Calculated properties

DFT (r2SCAN) gives AlAg₂La₈ (C2/m, monoclinic) a reflectance (450 nm) of 62 %, a reflectance (550 nm) of 66 %, a reflectance (633 nm) of 67 % and a reflectance (650 nm) of 67 %. DFT (r2SCAN) predicts that spinel Mg₂SiO₄(100) surface has a surface ionization energy of 7.73 eV. r2SCAN+rVV10 with HSE06 band edges predicts that tellurium-site nitrogen (N_Te) in Zn₂TeSe (P3m1, trigonal) (at the chemical potential limit most favorable to the defect) has a formation energy with Fermi level in mid gap of 1.39 eV. r2SCAN+U predicts that Cu3Mn(PO4)4 (Pm) has a field gradient Vzz (Mn) of 1.58 ×10²¹ V/m², a field gradient's asymmetry (Mn) of 0.78, a quadrupole coupling size (Mn) of 12.6 MHz and a highest NQR line (Mn) of 3.45 MHz. hybrid DFT (HSE06) predicts that SnGeO4 (I41md) has a calculated band gap of 3.06 eV. r2SCAN+SOC predicts that Rh₃Co₃Mo₂ (P-6m2, hexagonal) has a magnetic anisotropy constant of 0.83 MJ/m³ and a magnetic anisotropy energy of 0.18 meV per magnetic atom. DFT (r2SCAN) predicts that ScY₂N₃ (P-3m1, trigonal) has an electron density of states mass of 0.68 m_e, an effective density of conduction states at 300 K of 1.4e+19 per cm³, a distance to the next conduction band of 3.12 eV, a hole mass of 0.53 m_e, a hole density of states mass of 0.70 m_e and an effective density of valence states at 300 K of 1.5e+19 per cm³. DFT (r2SCAN) predicts that VCr (Pm-3m) (remark: metallic, and in good metals electrons carry most of the heat) has a bulk over shear modulus of 2.01, a longitudinal sound speed of 5.81 km/s, a transverse sound speed of 3.18 km/s, a mean sound speed of 3.54 km/s, a Debye temperature of 452 K and a minimum lattice thermal conductivity of 1.2 W/(m K). DFT (r2SCAN) gives TiSrSi₃O₉ (P-6c2, hexagonal) (at T = 600 K) a lattice thermal conductivity of 2.0 W/(m K), an isotopically pure lattice thermal conductivity of 2.0 W/(m K), a lattice thermal conductivity in 100 nm grains of 1.9 W/(m K), a lattice thermal diffusivity of 0.71 mm²/s, an isochoric heat capacity of 2.79 MJ/(m³ K) and a heat capacity weighted anharmonic linewidth percent of frequency of 4.5. r2SCAN shifted to the HSE06 gap gives CdSrOSe (P6₃mc, hexagonal) a refractive index at long wavelengths of 2.19, an electronic permittivity of 4.79, a refractive index at 589 nm of 2.33, a birefringence at long wavelengths of 0.070, a birefringence at 589 nm of 0.113 and an onset of direct absorption at 1 per μm of 2.48 eV. DFT (r2SCAN) gives Pt₈LaSrB₂ (P6/mmm, hexagonal) a calculated band gap with spin-orbit coupling of 0.00 eV. r2SCAN+SOC gives C₁₅H₁₀BrFO₃S (P-1, triclinic) a valence spin splitting of 0.00 meV, a valence spin splitting coefficient α of 0.00 eV Å, a conduction spin splitting of 0.00 meV and a conduction spin splitting coefficient α of 0.00 eV Å.